DFT results

SevenNet-0+D3(BJ) (machine-learned potential) run on Sb4SeS3I4 (Pm) finished: cell volume (12 atoms) = 354.3 Å³, volume per atom = 29.53 Å³
PET-OMAD-S (machine-learned potential) run on cesium potassium aluminum chloride Cs2KAlCl6 (Fm-3m) finished: unit cell volume = 1174 Å³, number of atoms in the cell = 40